Simulation summary

Task: estimate the r2SCAN meta-GGA result for MoO<sub>5</sub>Sc<sub>2</sub> (C2/m).
Answer: formation energy -3.16 eV per atom

Task: estimate the r2SCAN meta-GGA result for HfLi<sub>2</sub>Pd<sub>2</sub> (I4/mmm).
Answer: unscreened plasma energy of free electrons 4.90 eV, least unscreened plasma energy over polarisations 4.30 eV, lowest plasmon 9.84 eV, plasmonic quality −ε1/ε2 at 633 nm 0.41, sunlight absorbed by an opaque piece 41 % and daylight through a 10 nm film 42 %

Q: What does r2SCAN meta-GGA give for MnPdPt<sub>3</sub>Zn<sub>3</sub> (Pmmm)?
A: The Poisson's ratio (Hill average) is 0.326, the longitudinal speed of sound in a polycrystal is 4.502 km/s, the transverse speed of sound in a polycrystal is 2.288 km/s and the elastic Debye temperature is 314.5 K.

Q: What does r2SCAN meta-GGA give for AuMgY (P-62m)?
A: The permittivity at 633 nm (ε1) is -8.9 and the permittivity at 633 nm (ε2) is 20.

Task: estimate the r2SCAN meta-GGA result for BaSrLa2Ir (P4/mmm).
Answer: plasma frequency 2.50 eV, rms Fermi velocity 3.46 ×10⁵ m/s, resistivity times mean free path 28.8 ×10⁻¹⁶ Ω m², lowest plasma frequency 2.29 eV, highest plasma frequency 2.60 eV and resistivity times mean free path along best axis 27.3 ×10⁻¹⁶ Ω m²

Q: What does r2SCAN meta-GGA give for AgCa<sub>6</sub>Ni<sub>2</sub> (Immm)?
A: The electrons per atom (filled shells, Ni 3d) is 9.2, the band centre from the Fermi level (filled shells, Ni 3d) is -1.47 eV, the electrons per atom (filled shells, Ag 4d) is 9.9 and the band centre from the Fermi level (filled shells, Ag 4d) is -4.77 eV.

Q: What does r2SCAN+rVV10 with HSE06 band edges give for a thulium-on-cesium antisite (Tm<sub>Cs</sub>) in CsSe<sub>3</sub>TmZn (Cmcm) (in the growth that favours it most) (remark: further charges may be stable)?
A: The formation energy with Fermi level at valence band top (charge +2) is -0.41 eV, the formation energy with Fermi level at valence band top (charge +1) is 1.81 eV, the formation energy with Fermi level at valence band top (charge 0) is 4.25 eV, the formation energy with Fermi level at valence band top (charge -1) is 6.16 eV and the formation energy with Fermi level at valence band top (charge -2) is 8.87 eV.

Q: What does r2SCAN+rVV10, against HSE06's band edges give for a fluorine interstitial (F<sub>i</sub>) in As<sub>4</sub>BeMgSn<sub>2</sub> (I-4)?
A: The defect's donor level, below the conduction-band bottom is 1.12 eV, the defect's acceptor level, above the valence-band top is 0.15 eV and the defect's deepest level, from the nearer band edge is 0.15 eV.